Calculated properties

[r2SCAN meta-GGA] La2Ni2Al3 (space group C2/m): hyperbolic window width = 0.00 eV, average interband ε₂ between 800 and 2500 nm = 40
[HSE06+SOC] KScS2 (space group R-3m), positive charge carriers (holes): thermoelectric power (TEP) at 300 K with doping of 1e+18 per cubic centimetre = 509 μV K⁻¹, thermoelectric power (TEP) at 300 K with doping of 1e+19 per cubic centimetre = 317 μV K⁻¹, thermoelectric power (TEP) at 300 K with doping of 1e+20 per cubic centimetre = 162 μV K⁻¹, thermoelectric power (TEP) at 300 K with doping of 1e+21 per cubic centimetre = 43 μV K⁻¹
[HSE06 hybrid DFT] alpha-gallium oxide (space group R-3c), O-site F (F(O)) (remark: further charges may be stable): trap level Et − Ev (+/0) = 4.60 eV, donor ionization energy (+/0) = 0.02 eV
[Meep, on r2SCAN] NiIrO3 (space group R-3): extinction ratio of the wire-grid polariser at a wavelength of 193 nm = 24.2 dB, pass-axis transmittance of the wire grid at 193 nm = 33 %
[r2SCAN meta-GGA] LaVO4 (lanthanum vanadate) (space group I41/a), for T = 300 K: ω at 50% κph accumulation = 67 1/cm, ω at 90% κph accumulation = 227 1/cm
[r2SCAN with HSE06 band edges] hexagonal CuTb3SiSe7 (space group P63, No. 173), terbium antisite on the copper site, in the growth limit that most favours this defect (remark: further charges may be stable): E_form at the VBM (q = +2) = -0.32 eV
[r2SCAN+U+rVV10] TlIn2CrCl6 (space group P21/c): opposite-spin valence band edge below the VBM = 0.14 eV, width of the fully spin-polarized energy window above the CBM = 1.03 eV
[r2SCAN meta-GGA] InTa7O19 (space group P-6c2), for T = 300 K: lattice thermal conductivity along the a axis = 1.3 W/m·K, κph ∥ b = 1.3 W/m·K, c-axis lattice thermal conductivity = 1.9 W/m·K
[r2SCAN+rVV10] C14H18Cl2N2O2 (space group P-1): elastic stiffness C44 = 17.8 GPa, elastic stiffness C55 = 5.1 GPa, elastic stiffness C66 = 9.1 GPa, elastic stiffness C14 = -0.4 GPa, elastic stiffness C15 = -2.0 GPa, elastic stiffness C16 = 2.3 GPa
[r2SCAN meta-GGA] Ti2MoAl (space group Fm-3m) (remark: metallic, and in good metals electrons carry most of the heat): κel at 300 K from the Wiedemann–Franz relation = 21 W/m·K, Pugh's ratio B/G = 2.99, vl = 6.32 km s⁻¹, shear-wave speed cs = 3.04 km s⁻¹, Debye velocity = 3.42 km s⁻¹, characteristic Debye temperature Θ = 405 K, minimum phonon thermal conductivity = 1.1 W/m·K
[r2SCAN meta-GGA] Sc4MgPt5 (space group P4/mmm): N(EF) including spin-orbit coupling = 0.47 per eV per atom, cohesive energy including spin-orbit coupling = 5.55 eV/atom
[r2SCAN meta-GGA] Ba2CuAu3 (space group Fmmm): ε″ (interband, 3 eV) = 6.6, ε″ (interband, 5 eV) = 4.7
[r2SCAN+rVV10] RbTlSe4 (space group Cm): V/N = 29 Å³/atom
[r2SCAN+U] BaNi2(PO4)2 (space group R-3), at 300 K: force from third-order IFCs as % of that from second-order IFCs at classical thermal displacements = 14, percentage contribution of four-phonon processes to the scattering of heat-carrying phonons = 8, coherence contribution to lattice thermal conductivity in percent = 5
[r2SCAN meta-GGA] ZnBe3Te4 (space group P-43m): distance to the convex hull = 17 meV/atom, E_coh per atom = 3.22 eV/atom, D_calc = 5.19 g/cm3, formation energy with SOC = -0.463 eV/atom
[r2SCAN meta-GGA] cadmium germanium phosphide chalcopyrite: hole Fröhlich polaron binding energy = 6 meV, electron polaron binding energy (Fröhlich model) = 4 meV
[r2SCAN meta-GGA] RhAu2In2Bi2 (space group C2/m): ħω_p = 4.34 eV, rms Fermi velocity ⟨v_F²⟩^(1/2) = 6.87 ×10⁵ m/s, product of resistivity and mean free path = 19.0 ×10⁻¹⁶ Ω m², minimum plasma frequency = 3.63 eV, maximum plasma energy ħω_p = 5.27 eV, product of resistivity and electron mean free path along the most favourable axis = 13.7 ×10⁻¹⁶ Ω m²
[r2SCAN+rVV10 with HSE06 band edges] Si(110) covered by trigonal Si3N4(10-10): barrier height for holes going from Si3N4 to Si = -2.17 eV, barrier height for electrons going from Si to Si3N4 = 2.86 eV; vs measured: the interface of Si with Si3N4 (amorphous): valence band offset = 1.7 eV (in size, film, both layers hydrogenated amorphous, approximate, XPS), conduction band offset = 2.2 eV (in size, film, both layers hydrogenated amorphous, approximate, XPS and BIS)
[HSE06 hybrid DFT] La7PCl12 (space group R-3): calculated Eg = 0.3 eV
[r2SCAN meta-GGA] Tb3ONSe2 (space group C2/m): specific heat cv at 298 K = 0.232 J/(g K)
[r2SCAN+U+rVV10] PbFeBrCl4 (space group P-1): EFG Vzz (Pb) = 26.6 ×10²¹ V/m², EFG asymmetry parameter η at the Pb site = 0.67, EFG Vzz (Fe) = 5.09 ×10²¹ V/m², EFG asymmetry parameter η at the Fe site = 0.75, EFG Vzz (Br) = -19.6 ×10²¹ V/m², EFG asymmetry parameter η at the Br site = 0.38
[r2SCAN meta-GGA] HfPd4Zn2Sn (space group P4/mmm): 5d orbital population per Hf atom (occupied states) = 2.9, centroid of the occupied Hf 5d PDOS (EF = 0) = -3.22 eV, 4d orbital population per Pd atom (occupied states) = 9.4, centroid of the occupied Pd 4d PDOS (EF = 0) = -3.77 eV, 3d orbital population per Zn atom (occupied states) = 10, centroid of the occupied Zn 3d PDOS (EF = 0) = -7.61 eV
[r2SCAN meta-GGA] Yb2Fe3Si5 (space group P4/mnc): V/N = 14 Å³/atom
[r2SCAN+rVV10] Sr3Ni2Sb4 (space group C2/m): solar absorptance of an opaque sample = 55 %, daylight transmission at 10 nm thickness = 35 %, hyperbolic window width = 0.00 eV, average interband ε₂ between 800 and 2500 nm = 19
[r2SCAN meta-GGA] LiTl (space group Pm-3m): ΔEf = -0.3 eV/atom; vs measured: formation enthalpy = -53.6 kJ/mol, or -0.278 eV/atom (B2)
[DFT (PBEsol)] HfZr2TiN4 (space group P3m1), (11-20) surface, 4.6 Å film: surface energy σ = 2.8 J/m^2
[HSE06 hybrid DFT] InAl4N2P3 (space group R3m): conduction-band effective mass = 0.17 m_0
[r2SCAN+rVV10] In5I5Cl (space group C2/m): N(EF) including spin-orbit coupling = 0.26 per eV per atom
[DFT-LDA] LiZrPd2 (space group P63/mmc): V/N = 16 Å³/atom
[r2SCAN+U] RbVO(PO4) (rubidium vanadyl phosphate) (space group P212121), (001) slab, top layer O, then 2 O: on-site magnetic moment μ of the outermost V atoms = 0.67 μB
[r2SCAN+rVV10] Sr2ZnSnN (space group P21/m): elastic stiffness C46 = 1.1 GPa
[r2SCAN meta-GGA] CsTl5O8 (space group C2/m): conduction-band effective mass = 0.28 m_0